{"compound": "ScY3K4O8", "space_group": "R-3m", "method": "DFT-r2SCAN", "electron mass (in the ab plane) [m_e]": 0.84, "electron mass (along c) [m_e]": 0.88}
{"compound": "FeZnCu4Ge2S8", "space_group": "Amm2", "system": "at 600 K", "method": "DFT-r2SCAN", "frequency below which heat is carried in 100 nm grains (50%) [cm-1]": 51, "frequency below which heat is carried in 100 nm grains (90%) [cm-1]": 99}
{"compound": "CsPb2NpCl8", "space_group": "P-1", "method": "r²SCAN+U", "mean Bader charge (Cs) [e]": 0.88, "mean Bader charge (Pb) [e]": 1.35, "mean Bader charge (Np) [e]": 2.13, "mean Bader charge (Cl) [e]": -0.71}
{"compound": "In4CdAs4S", "space_group": "R3m", "system": "neutral sulfur vacancy, S-rich", "method": "r²SCAN+rVV10", "formation energy [eV]": 2.83}
{"compound": "Mo5Zr", "space_group": "Cmmm", "method": "PET-OMat-S (machine-learned potential)", "remark": "without LO-TO splitting", "highest zone-center phonon [cm⁻¹]": 250}
{"compound": "Bi2O6As", "space_group": "P2_1/c", "method": "DFT-r2SCAN", "energy above hull [meV/atom]": 104, "cohesive energy [eV/atom]": 3.94, "density [g/cm³]": 7.74, "formation energy with spin-orbit coupling [eV/atom]": -1.107}
{"compound": "Ir2Cr", "space_group": "Pnma", "method": "DFT-r2SCAN", "states at Fermi level with spin-orbit coupling [per eV per atom]": 0.45, "cohesive energy with spin-orbit coupling [eV/atom]": 5.60}
{"compound": "AlCd2CuTe4", "space_group": "I-42m", "method": "DFT-HSE06", "calculated least direct gap [eV]": 1.84}
{"compound": "cubic perovskite ZnKF3", "method": "DFT-r2SCAN", "density [g/cm³]": 4.05, "energy above competing phases [meV/atom]": -22, "cohesive energy [eV/atom]": 3.83, "measured": "density = 4.024 g/cm³ (cubic perovskite, 295 K, X-ray density)"}
{"compound": "PbRa3S4", "space_group": "Pmmm", "method": "r²SCAN+rVV10 shifted to the HSE06 gap", "calculated onset above band gap [eV]": 0.03, "onset of direct absorption at 10 per μm [eV]": 2.92, "direct absorption at 589 nm [per μm]": 0.00, "efficiency of an ideal solar cell 0.5 μm thick by direct absorption [%]": 7.7}
{"compound": "Zn2Ni3Y", "space_group": "Cmmm", "method": "DFT-r2SCAN", "absorption of a small sphere in water (400 to 700 nm) [μm²/μm³]": 20, "absorption of a small sphere in water (700 to 1350 nm) [μm²/μm³]": 5.0}
{"compound": "Mg3Nb6O11", "space_group": "P-3m1", "system": "(0001) surface, ending in half a plane of Mg over Mg and 3 O", "method": "DFT-r2SCAN", "surface energy [J/m²]": 1.62}
{"compound": "MoP2", "space_group": "Cmc2_1", "method": "DFT-r2SCAN", "magnetic moment [μB per atom]": 0.00}
{"compound": "Sm4O4Se3", "space_group": "Amm2", "system": "at 300 K", "method": "DFT-r2SCAN", "median free path (heat carriers) [nm]": 19, "median speed (heat carriers) [km/s]": 2.3, "median lifetime (heat carriers) [ps]": 9.9}
{"compound": "Cd4SSe2Te", "space_group": "I-4", "method": "DFT-PBEsol", "elastic Debye temperature [K]": 182.1}
{"compound": "C4H8Cl4N3O2P3", "space_group": "Cc", "method": "r²SCAN+rVV10", "electrons per atom (filled shells, O 2p)": 4.8, "band centre from the valence band top (filled shells, O 2p) [eV]": -3.81, "electrons per atom (filled shells, N 2p)": 4.4, "band centre from the valence band top (filled shells, N 2p) [eV]": -2.62, "electrons per atom (filled shells, Cl 3p)": 5.2, "band centre from the valence band top (filled shells, Cl 3p) [eV]": -2.64}
{"compound": "AuPd2W", "space_group": "R-3m", "method": "DFT-r2SCAN", "unscreened plasma energy of free electrons [eV]": 6.59, "least unscreened plasma energy over polarisations [eV]": 4.63, "lowest plasmon [eV]": 23.20, "plasmonic quality −ε1/ε2 at 633 nm": 0.38, "sunlight absorbed by an opaque piece [%]": 32, "daylight through a 10 nm film [%]": 21}
{"compound": "NiRh5", "space_group": "P4/mmm", "method": "vdW-DF2", "volume [Å³ per atom]": 14.8}
{"compound": "Zn4Pt3PdBa2", "space_group": "P-4m2", "method": "DFT-r2SCAN", "field gradient Vzz (Ba) [×10²¹ V/m²]": 2.08, "field gradient's asymmetry (Ba)": 0.96, "quadrupole coupling size (Ba) [MHz]": 11.9, "highest NQR line (Ba) [MHz]": 6.79, "field gradient Vzz (Pd) [×10²¹ V/m²]": 11.2, "field gradient's asymmetry (Pd)": 0.00}
{"compound": "CuRh2Sr3", "space_group": "R-3c", "method": "DFT-r2SCAN", "nearest neighbours (Rh–Cu) [Å]": 2.44, "nearest neighbours (Sr–Rh) [Å]": 3.10}
{"compound": "La3RhPt", "space_group": "P21/m", "method": "DFT-r2SCAN", "volume [Å³ per atom]": 29.4}
{"compound": "LaCuGe2", "space_group": "Cmcm", "method": "DFT-r2SCAN", "resistivity at 300 K (a) [μΩ cm]": 28, "resistivity at 300 K (b) [μΩ cm]": 70, "resistivity at 300 K (c) [μΩ cm]": 30}
{"compound": "La5Ag", "space_group": "P4/mmm", "method": "DFT-r2SCAN", "reflectance (450 nm) [%]": 65, "reflectance (550 nm) [%]": 62, "reflectance (633 nm) [%]": 62, "reflectance (650 nm) [%]": 63}
{"compound": "BaAgTeBr", "space_group": "P4/nmm", "method": "r²SCAN+rVV10 shifted to the HSE06 gap", "refractive index at 589 nm (across c)": 2.84, "refractive index at 589 nm (along c)": 2.60}